Simulation summary

Task: estimate the DFT (PBEsol) result for trigonal InGaAlP3 in #156.
Answer: harmonic average of the effective mass of holes over crystal directions 0.244 m_0

Task: estimate the GFN1-xTB (tight binding) result for zinc blende silicon carbide (under uniaxial strain of -0.8% in the [110] direction).
Answer: harmonic average of the effective mass of holes over crystal directions 0.726 m_0, total energy per atom referenced to zero strain 0.792 meV atom⁻¹ and uniaxial stress (tension positive) -2.838 GPa
Experimentally, unstrained SiC (3C, F-43m) has a hole mass of 0.45 m_e.